Computed values

tetragonal Sr3TiO5 (P4/mmm, no. 123) (nonmagnetic calculation) was studied in r2SCAN meta-GGA, where its E_form equals -3.25 eV atom⁻¹. tetragonal SrY2InO (P4/mmm, no. 123) was studied in r2SCAN meta-GGA, where its visible light transmission (VLT) through a 10 nm film equals 28 %, its width of the hyperbolic region equals 0.06 eV and its mean interband ε″ (800–2500 nm) equals 13.